Calculated properties

Eu1 Fe2 P2 (space group I4/mmm, No. 139) by r2SCAN => vibrational free energy (50 K) 40 meV/atom, vibrational free energy (100 K) 37 meV/atom, vibrational free energy (200 K) 21 meV/atom, vibrational free energy (298 K) -4 meV/atom, vibrational free energy (600 K) -124 meV/atom, vibrational free energy (1000 K) -341 meV/atom
Bi2 Cu1 Y6 (space group P-62m, No. 189) by r2SCAN+rVV10 => magnetic moment 0.59 μB/atom
GeO (space group Imm2), at 1 GPa by r2SCAN+rVV10 => volume 18.3 Å³/atom
Ba1 S3 Te1 (space group Pnma, No. 62), (100) face, Te-terminated, with 3 S beneath, from the bulk band edges by r2SCAN+rVV10 => surface electron affinity 2.83 eV
Nb2OsPtSn2 (space group I-42d) by r2SCAN => electrons per atom (filled shells, Nb 4d) 4.1, band centre from the valence band top (filled shells, Nb 4d) -2.14 eV, electrons per atom (filled shells, Os 5d) 7.1, band centre from the valence band top (filled shells, Os 5d) -2.39 eV, electrons per atom (filled shells, Pt 5d) 8.8, band centre from the valence band top (filled shells, Pt 5d) -4.17 eV
Pb1 Se3 Ti1 (space group Amm2, No. 38) by PBEsol+DMFT => largest lasting moment of a d shell in the paramagnet 0.037 μB, largest instantaneous moment of a d shell 1.497 μB
Cu2 Ti1 Zn1 (space group F-43m, No. 216) by r2SCAN => states at the Fermi level per eV per atom of its element (Ti 3d) 1.21, states at the Fermi level per eV per atom of its element (Cu 3d) 0.12, states at the Fermi level per eV per atom of its element (Zn 3d) 0.018
Ag1 Al2 Au1 La1 (space group I-4m2, No. 119) by r2SCAN => states at the Fermi level 0.53 per eV per atom
LuMn6Sn6 (space group P6/mmm) by r2SCAN => volume 19.0 Å³/atom
Ga2 Te1 Y2 (space group R-3m, No. 166) by r2SCAN => interband ε2 (0.5 eV) 15, interband ε2 (0.75 eV) 19, interband ε2 (1 eV) 13, interband ε2 (1.25 eV) 13, interband ε2 (1.5 eV) 15, interband ε2 (2 eV) 18
C1 N1 V1 W1 (space group R-3m, No. 166) by r2SCAN => volume 9.7 Å³/atom
beta-gallium oxide, C<sub>O</sub>–H<sub>i</sub> pair by HSE06 (remark: C_O–H_i(+5) may not be converged; the host may rearrange around C_O–H_i(+5); C_O(+5) may not be converged) => binding energy (positive if they attract) (Fermi level at the host's own trapped hole's level) -1.65 eV
FeIn<sub>2</sub>Se<sub>4</sub> (iron indium selenide) (space group I-42m, No. 121), T = 600 K by r2SCAN+rVV10 => lattice thermal conductivity 2.4 W/(m K), isotopically pure lattice thermal conductivity 2.4 W/(m K), lattice thermal conductivity in 100 nm grains 1.7 W/(m K), lattice thermal diffusivity 1.6 mm²/s, isochoric heat capacity 1.50 MJ/(m³ K), heat capacity weighted anharmonic linewidth percent of frequency 2.7
VO(PO4) (space group P4/n), electrons by r2SCAN with spin–orbit coupling (remark: The electrons are so heavy that they may hop rather than move in bands, which the calculation assumes) => Seebeck coefficient at 600 K (doping 1e+18 per cm³) -820 μV/K, Seebeck coefficient at 600 K (doping 1e+19 per cm³) -622 μV/K, Seebeck coefficient at 600 K (doping 1e+20 per cm³) -424 μV/K, Seebeck coefficient at 600 K (doping 1e+21 per cm³) -229 μV/K
ZrS<sub>2</sub> (zirconium disulfide) (space group R-3m, No. 166) by OFR2 (remark: doubtful: it includes the strain energy of another functional's geometry) => formation energy -1.71 eV/atom [experimental value: ZrS2 (trigonal, P-3m1): formation enthalpy = -569 kJ/mol]
Al1 Co5 O8 (space group R-3m, No. 166) by r2SCAN+U => bulk over shear modulus 2.34, longitudinal sound speed 7.72 km/s, transverse sound speed 4.03 km/s, mean sound speed 4.51 km/s, Debye temperature 635 K, minimum lattice thermal conductivity 2.0 W/(m K)